r²SCAN run on Y3Zr3CuTe2 (P-62m) finished: E_above_hull = 66 meV/atom, atomisation energy per atom = 4.90 eV atom⁻¹, electronic DOS g(E_F) = 0.76 per eV per atom, band-structure Sommerfeld coefficient γ_band = 16.11 mJ/(mol K²), volumetric mass density = 6.48 g cm⁻³, heat of formation with spin-orbit effects included = -0.693 eV atom⁻¹
r²SCAN run on MnCoAl5 (P4/mmm) finished: E_above_hull = 47 meV/atom, atomisation energy per atom = 3.98 eV atom⁻¹, electronic DOS g(E_F) = 0.28 per eV per atom, band-structure Sommerfeld coefficient γ_band = 4.69 mJ/(mol K²), volumetric mass density = 4.01 g cm⁻³
r²SCAN run on HfPdPtIn (F4̄3m, No. 216) finished: E_above_hull = 52 meV/atom, atomisation energy per atom = 5.49 eV atom⁻¹, electronic DOS g(E_F) = 0.49 per eV per atom, band-structure Sommerfeld coefficient γ_band = 4.64 mJ/(mol K²), volumetric mass density = 14 g cm⁻³, heat of formation with spin-orbit effects included = -0.842 eV atom⁻¹
r²SCAN run on Cu₂AgZn₂Ga₂ (C2/m, No. 12) finished: E_above_hull = 106 meV/atom, atomisation energy per atom = 2.75 eV atom⁻¹, electronic DOS g(E_F) = 0.25 per eV per atom, band-structure Sommerfeld coefficient γ_band = 4.20 mJ/(mol K²), volumetric mass density = 8.33 g cm⁻³